Calculations on ZnTeSe4 in P2/c with PBEsol yield a ΔE$_f$ of -0.06 eV/atom.
Calculations on 1L-MoSSe (Se side down)/AuAl$_2$(111) with r2SCAN+rVV10 yield an energy per unit area to separate the interface into unrelaxed slabs of 0.592 J/m2, an equilibrium interlayer distance d$_{eq}$ of 2.614 Å and a WF of the contact of 4.449 eV.